Simulation summary

La1 Nb3 O12 Sr3 in R3 was studied in r²SCAN, where its energy above the convex hull equals 5 meV/atom, its cohesive energy (E_coh) equals 6.58 eV per atom and its D_calc equals 5.71 g cm⁻³.